Calculated properties

When Na2MgMn2P2F2 (I4/mmm) is calculated with r2SCAN, the net magnetic moment is 0.00 μB per formula unit.